First-principles data

Task: estimate the PET-OMat-S (machine-learned potential) result for Ca3MgGe6 (space group Pm, No. 6).
Answer: unit cell volume 272.4 Å³ and number of atoms in the cell 10

Q: What does r2SCAN+rVV10 give for Pt2Cu2Al (space group R-3m, No. 166)?
A: The unit-cell volume (hexagonal axes) is 204.7 Å³ and the number of atoms in the cell is 15.

Task: estimate the DFT (LDA) result for Pb2ZrTiO6 (space group I4mm, No. 107).
Answer: conventional cell volume 259.5 Å³ and number of atoms in the cell 20

Q: What does TM give for BSiSbN4 (space group R3, No. 146)?
A: The cell volume V (hexagonal axes, 21 atoms) is 308.2 Å³.

Q: What does PET-OMat-S (machine-learned potential) give for NiAgIn2 (space group Fm-3m)?
A: The volume of the unit cell (Z = 4) is 289.5 Å³.

Task: estimate the DFT-r2SCAN result for CaCoCuSi2 (space group I-4m2) (remark: doubtful: a missing or small moment may come from starting with too little spin, or none).
Answer: volume of the conventional unit cell 154.0 Å³ and number of atoms in the cell 10

Task: estimate the LAK result for cubic BaF2 (space group Fm-3m, No. 225).
Answer: conventional cell volume 240.7 Å³, number of atoms in the cell 12 and volume per atom 20.05 Å³

Q: What does DFT-r2SCAN give for Li2NbO3 (space group Immm, No. 71)?
A: The unit-cell volume is 109.7 Å³ and the number of atoms in the cell is 12.

Task: estimate the r2SCAN+rVV10 result for RbPbBr3 (space group Cmcm).
Answer: unit cell volume 707.8 Å³ and number of atoms in the cell 20

Task: estimate the DFT-r2SCAN result for GaSi (space group P-1, No. 2).
Answer: cell volume (Z = 40) 1593 Å³

Task: estimate the DFT-PBEsol result for Cs3RbPd2H4 (space group Amm2).
Answer: conventional cell volume 499.1 Å³, number of atoms in the cell 20 and volume per atom 24.95 Å³

Task: estimate the AM05 result for Rb2PtC2 (space group P-3m1, No. 164).
Answer: volume of the unit cell 132.0 Å³ and number of formula units Z 1

Task: estimate the DFT-r2SCAN result for Ca2Fe2N3 (space group C2/m, No. 12).
Answer: unit-cell volume 184.5 Å³ and number of formula units Z 2

Q: What does DFT-HSE06 give for GeC (space group P3m1)?
A: The unit cell volume is 331.8 Å³, the number of atoms in the cell is 28 and the volume per atom is 11.85 Å³.

Task: estimate the HSE12s result for Y2Si3Al3 (space group Pmmm, No. 47).
Answer: cell volume (8 atoms) 146.8 Å³

Q: What does DFT-r2SCAN give for BaHfP2O8 (space group P-3m1, No. 164)?
A: The unit cell volume (Z = 1) is 180.3 Å³.